Simulation summary

r²SCAN predicts that tetragonal La2MgNi4Ge3 in P-4m2, no. 115 has a hyperbolic window width of 0.00 eV and an average interband contribution to Im(ε) in the 800–2500 nm range of 32.
r²SCAN gives trigonal SrLa3Al8 in P3m1, no. 156 a hyperbolic window width of 0.00 eV and an average interband contribution to Im(ε) in the 800–2500 nm range of 43.
r²SCAN gives tetragonal Ba2AgGa in P4/mmm, no. 123 a hyperbolic window width of 0.00 eV and an average interband contribution to Im(ε) in the 800–2500 nm range of 33.
r2SCAN+rVV10 predicts that tetragonal BaIn2As in P4mm, no. 99 has a hyperbolic window width of 0.34 eV and an average interband contribution to Im(ε) in the 800–2500 nm range of 9.3.
r²SCAN gives orthorhombic ZrNb2Ge in Cmcm, no. 63 a hyperbolic window width of 0.00 eV and an average interband contribution to Im(ε) in the 800–2500 nm range of 47.
r²SCAN predicts that hexagonal Zr6RhGe2 in P-62m, no. 189 has a hyperbolic window width of 0.00 eV and an average interband contribution to Im(ε) in the 800–2500 nm range of 39.
r²SCAN gives rhombohedral Y8CSe3S3 in R-3m, no. 166 a hyperbolic window width of 0.00 eV and an average interband contribution to Im(ε) in the 800–2500 nm range of 25.
r²SCAN predicts that tetragonal Ti5GaAs2 in I4/mcm, no. 140 has a hyperbolic window width of 0.00 eV and an average interband contribution to Im(ε) in the 800–2500 nm range of 39.
r²SCAN predicts that Y2AuGa3 in Fmmm has a hyperbolic window width of 0.00 eV and an average interband contribution to Im(ε) in the 800–2500 nm range of 25.
r²SCAN predicts that tetragonal Ca2RuIr3Si4 in P-4m2, no. 115 has a hyperbolic window width of 0.00 eV and an average interband contribution to Im(ε) in the 800–2500 nm range of 32.
r²SCAN gives La2Pt4Sn3Ge in P-4m2 a hyperbolic window width of 0.00 eV and an average interband contribution to Im(ε) in the 800–2500 nm range of 33.
r²SCAN gives Sc3Ni2Au in P4/mmm a hyperbolic window width of 0.00 eV and an average interband contribution to Im(ε) in the 800–2500 nm range of 13.
r²SCAN gives Hf2NiN in Cmcm a hyperbolic window width of 0.00 eV and an average interband contribution to Im(ε) in the 800–2500 nm range of 31.
r²SCAN predicts that monoclinic La2PdCu in P21/m, no. 11 has a hyperbolic window width of 0.00 eV and an average interband contribution to Im(ε) in the 800–2500 nm range of 33.
r²SCAN gives hexagonal BaCu2In3 in P6/mmm, no. 191 a hyperbolic window width of 0.00 eV and an average interband contribution to Im(ε) in the 800–2500 nm range of 35.
r2SCAN+rVV10 gives tetragonal CaBi2Cu2O4Se2 in I4/mmm, no. 139 a hyperbolic window width of 0.00 eV and an average interband contribution to Im(ε) in the 800–2500 nm range of 6.9.